compound & space group & functional & remark & result \\
\hline
HfZr & R-3m & r2SCAN+D4 & - & unit-cell volume (hexagonal axes) 273.1 Å³; number of formula units Z 6 \\
Au$_{4}$Ag$_{4}$Si & I4/mmm, #139 & DFT-HSE06 & doubtful: it relaxed to a cell whose proportions differ from the given one's by over 8% & unit-cell volume (18 atoms) 310.1 Å³; volume per atom 17.23 Å³ \\
Pd$_{3}$Ge & Pnma, #62 & PET-OMat-S (machine-learned potential) & - & unit-cell volume (16 atoms) 247.4 Å³ \\
Cs3Pb2I3Cl4 & I4/mmm & r2SCAN+rVV10 & - & unit-cell volume (24 atoms) 992.4 Å³; volume per atom 41.35 Å³ \\